Calculated properties

crystal	space group	case	method	remark	surface energy γ [J m⁻²]
Fe3Pt2	I4/mmm	(105) surface	DFT-r2SCAN	-	1.9
InAlS2	C2/c	(001) surface	DFT-r2SCAN	-	0.1
HoMgSn	I4/mmm, tetragonal	(110) facet	DFT-r2SCAN	-	1.0
Sc₆Ru₅Ag	Immm, orthorhombic	(001) facet, 20.2 Å thick layer	vdW-DF2	doubtful: it includes the strain energy of another functional's geometry	1.6
NdGeSi	Imma, orthorhombic	(001) facet	DFT-r2SCAN	-	0.7
Sn3Se4	Pbam	(120) surface	DFT-r2SCAN	-	0.1
AgIn₃	P-6m2, hexagonal	(11-20) facet, 8.1 Å thick layer	DFT-PBEsol	doubtful: the cells may differ in a second way, such as a distortion that only some of them made, so their differences needn't come from the stated change	0.4
MgCd₅Te₆	Cm, monoclinic	(010) facet, 6.9 Å thick layer	DFT-HSE06	-	0.3
AgMg₂InSe₄	Pmn2₁, orthorhombic	(010) facet	DFT-r2SCAN	-	0.4
hübnerite (manganese tungstate)	-	(010) facet, top layer 2 O, then Mn	r2SCAN+U	-	0.5
Hf4Rh3Zn	I4/mmm	(100) surface, 4.6 Å film	DFT-r2SCAN	-	1.6
antimony monoiodide (SbI)	C2/m, monoclinic	(201) facet	r2SCAN+rVV10	-	0.1
CoCuAl2	Cmme	(011) surface, no spin	DFT-r2SCAN	-	2.0
Cr6CN3	R3	(10-17) surface	DFT-r2SCAN	-	1.9
LaZn₄	Cmcm, orthorhombic	(110) facet, top layer Zn, then La	DFT-r2SCAN	-	1.1
Pb₃SnGe₄Te₈	Cm, monoclinic	(30-2) facet	r2SCAN+rVV10	-	0.4
CaZnBi₂	P4/nmm, tetragonal	(201) facet	DFT-r2SCAN	perhaps lowered by a distortion	0.4
spinel MgSc2Se4	Fd-3m	(310) surface	r2SCAN+rVV10	-	0.8
TaTc	Pm-3m, cubic	(111) facet	DFT-r2SCAN	-	3.6
lithium scandate (LiScO₂)	I4₁/amd, tetragonal	(001) facet	DFT-r2SCAN	-	1.0
AgCd₈In₁₅Br₃₂	Cm, monoclinic	(22-1) facet	DFT-r2SCAN	-	0.1
LaHBrF	R-3m, rhombohedral	(0001) facet	DFT-r2SCAN	-	0.0
AlB2-type YB2	P6/mmm	(10-10) surface, ending in half a plane of Y over B	DFT-r2SCAN	-	2.4
InTe₃	Im-3m, cubic	(321) facet	r2SCAN+rVV10	-	0.4
Pt₂Al₃Si	R3m, rhombohedral	(01-18) facet	DFT-r2SCAN	-	1.5
(CO₂)(TeF₆)	R-3, rhombohedral	(10-14) facet	r2SCAN+rVV10	-	0.1
BiAlIrO₆	P-31c, trigonal	(10-10) facet, top layer Al (out of AlIr), then a half layer of O, a half layer of O, Ir (out of AlIr) and Bi₂O₄	DFT-r2SCAN	-	1.0
TiTeSe	P3m1, trigonal	(0001) facet	r2SCAN+D4	-	0.1
Ti₂CN	R-3m, rhombohedral	(10-14) facet	DFT-PBEsol	-	1.6
Sc₃CuAl₂	P4/mmm, tetragonal	(101) facet, 12.3 Å thick layer	DFT-r2SCAN	-	1.6
Zr₂Ga₃	Fdd2, orthorhombic	(100) facet, top layer ZrGa, then Ga	DFT-r2SCAN	-	1.6
Fe₂Co₂Al	R-3m, rhombohedral	(01-15) facet	DFT-r2SCAN	-	2.4